DFT results

potassium bismuth scandium telluride K2BiScTe4 (space group #13) by DFT-HSE06 → unit cell volume 558.1 Å³, number of atoms in the cell 16